fcc silver(111)/pyrochlore bismuth ruthenate (111) was studied in r²SCAN+rVV10, where its work of separation equals 1.29 J m⁻² and its shortest interatomic distance across the interface equals 2.27 angstrom. Within r²SCAN+rVV10, a nickel monoaluminide (110) coating on rock salt-type niobium nitride (001) is found to have a work of separation of 2.07 J m⁻², an interfacial work of adhesion (bounded above by 2γ of the metal) of 2.07 J m⁻², a contact angle θ of 88 degrees and an equilibrium interfacial distance d$_0$ of 2.09 angstrom. Within r²SCAN+rVV10, Pnma PtSi(101) on F-43m BP(110) (remark: this method failed a lab check: work of separation) is found to have a work of separation of 1.93 J m⁻². hexagonal SrIn$_2$P$_2$(10$\bar{1}$2)/β-BaCu$_4$S$_3$(010), fit 2 was studied in r²SCAN+rVV10, where its work of separation equals 1.03 J m⁻², its shortest interatomic distance across the interface equals 2.23 angstrom and its interface dipole potential step ΔV equals 1.70 eV.